First-principles data

DFT (r2SCAN) predicts that La3Ta2N3O4 (I-4m2) has a conventional cell volume of 339.3 Å³ and a number of formula units Z of 2. EAM (force field) gives FeCo<sub>2</sub>Al<sub>3</sub> (I4/mmm) a unit-cell volume (Z = 4) of 315.3 Å³. DFT (PBEsol) predicts that TaAl<sub>2</sub> (Cmmm) has a unit-cell volume of 189.8 Å³ and a number of formula units Z of 4. DFT (r2SCAN) predicts that Ag<sub>2</sub>In<sub>2</sub>TeS<sub>3</sub> (C2) has a unit cell volume of 426.7 Å³, a number of formula units Z of 2 and a volume per atom of 26.67 Å³. DFT (r2SCAN) gives LaPtAl<sub>3</sub> (Pnma) a conventional cell volume (20 atoms) of 403.8 Å³. DFT-LDA predicts that LaZn (Pm-3m) has a unit cell volume of 48.43 Å³ and a number of formula units Z of 1. SevenNet-l3i5 (machine-learned potential) gives NbW (Amm2) a cell volume V of 273.4 Å³ and a number of atoms in the cell of 16. DFT-LDA predicts that Ge4SSeTe2 (Pm, #6) has a cell volume V of 188.7 Å³, a number of atoms in the cell of 8 and a volume per atom of 23.59 Å³. PET-OMAD-S (machine-learned potential) gives LaSnSe (I4/mmm) a cell volume (Z = 4) of 332.9 Å³. r2SCAN+rVV10 gives KCuSeBr<sub>6</sub> (C2) a volume of the conventional unit cell of 558.2 Å³ and a number of atoms in the cell of 18. Stillinger-Weber (force field) predicts that Cd2Zn4S2TeSe3 (C2) has a volume of the unit cell of 553.1 Å³ and a number of formula units Z of 2. DFT (PBEsol) predicts that Y8Si5C (I-4) has a cell volume (Z = 2) of 626.0 Å³ and a volume per atom of 22.36 Å³. DFT (PBEsol) predicts that CdGeCO (P3m1) has a cell volume (4 atoms) of 60.11 Å³. DFT (PBEsol) predicts that PdMn<sub>3</sub>B<sub>2</sub> (Fmm2) has a unit cell volume of 228.7 Å³ and a number of atoms in the cell of 24. DFT (PBEsol) predicts that FePtNi<sub>2</sub>N (P4/mmm) (remark: not the ground state) has a unit cell volume of 53.60 Å³ and a number of formula units Z of 1. PET-MAD-S 1.6 (machine-learned potential) predicts that PtAg<sub>3</sub> (Pmmm) has a unit cell volume of 67.05 Å³ and a number of formula units Z of 1. r2SCAN+U predicts that LuBi<sub>3</sub>O<sub>6</sub> (P-1) has a unit-cell volume of 684.4 Å³ and a number of atoms in the cell of 40. DFT (PBEsol) gives MgZn3O4 (Imm2) a unit cell volume (16 atoms) of 179.9 Å³. DFT (PBE) gives Mg<sub>3</sub>SeTe<sub>2</sub> (P3m1) a cell volume V of 191.0 Å³ and a number of formula units Z of 1. BLYP predicts that LaYRh<sub>2</sub> (Pm) has a volume of the conventional unit cell of 95.93 Å³ and a number of formula units Z of 1. r2SCAN+rVV10 predicts that MnFeO<sub>3</sub> (Pnma) has a cell volume (Z = 4) of 218.4 Å³. SevenNet-0 (machine-learned potential) predicts that PtIrNi<sub>2</sub>Si<sub>4</sub> (Pm) has a conventional cell volume of 108.8 Å³ and a number of formula units Z of 1. MACE-MPA-0 (machine-learned potential) predicts that Y<sub>2</sub>Ti<sub>2</sub>SiGe (Imma) has a volume of the conventional unit cell of 494.3 Å³ and a number of formula units Z of 4. DFT (PBEsol) gives Cd<sub>5</sub>ZnO<sub>6</sub> (P-3m1) a conventional cell volume of 149.6 Å³ and a number of atoms in the cell of 12.